## TiGe2O6 (C2/c), at 300 K
r2SCAN results
median mean free path of heat carriers: 6.4 nm
median group velocity of heat-carrying phonons: 2.8 km s⁻¹
thermal-conductivity-weighted median phonon lifetime: 2.8 ps